Formula; Space group; Functional; Conventional cell volume [Å³]; Number of formula units Z; Volume per atom [Å³]
AgPt; P4/nmm, tetragonal; HSE06; 64.82; 2; 16.21